Task: estimate the PBEsol result for CsSiS3 [P-1].
Answer: incompressibility 24 GPa

Q: What does PET-OMAD-S (machine-learned potential) give for ScNi5 [F-43m] (+1.6% biaxial strain in the (111) plane, other dimensions held)?
A: The lowest zone-center optical phonon frequency (negative if imaginary) is 97.79 cm-1.

Q: What does r2SCAN + spin-orbit coupling give for Mg2SiO4 [P-3m1]?
A: The electronic band gap at the r2SCAN+SOC level is 5.62 eV.
As measured, Mg2SiO4 (forsterite, Pnma) has a band gap of 8.7 eV (300 K, normal-incidence specular reflectance).

Q: What does r2SCAN give for Ca3In2Ga4 [C2/m]?
A: The enthalpy of formation is -0.53 eV/atom.

Task: estimate the r2SCAN+rVV10 with HSE06 band edges result for hexagonal Ho(10-10) on cubic FeS2(100) (remark: this method failed a lab check: a barrier's change between two metals on one substrate; 4f levels left out).
Answer: Schottky barrier Φ_n 0.534 eV and Schottky barrier Φ_p 1.70 eV

Q: What does r2SCAN give for zirconium nickel germanide (ZrNi4Ge2) [P42/mnm]?
A: The Zr 4d partial density of states at the Fermi level per eV per Zr atom is 0.92, the Ni 3d partial density of states at the Fermi level per eV per Ni atom is 0.80, the Ge 4s partial density of states at the Fermi level per eV per Ge atom is 0.025 and the Ge 4p partial density of states at the Fermi level per eV per Ge atom is 0.38.

Q: What does r2SCAN+U and HSE06 give for AgMnAs2O7 [C2]?
A: The frequency of the strongest IR mode is 697 cm-1, the IR intensity of the most intense mode is 3032 km/mol, the sum of infrared (IR) band intensities is 8848 km/mol and the wavenumber of the highest-lying longitudinal polar phonon is 933 cm-1.

Task: estimate the r2SCAN with HSE06 band edges result for a Mg_Lu center in lutetium titanium oxide (Lu2Ti4O11) [C2/c] (in the growth that favours it most) (remark: further charges may be stable).
Answer: ΔE_f(q = +1) with the Fermi energy at the VBM 1.36 eV and ΔE_f(q = -1) with the Fermi energy at the VBM 3.20 eV